According to HSE06, ZnAs2 (space group P21/c) has a unit cell volume of 564.5 Å³, a number of formula units Z of 8 and a volume per atom of 23.52 Å³.